Computed values

LaHfTaO₆ [P4₂nm] by DFT-r2SCAN → unit cell volume (18 atoms) 248.7 Å³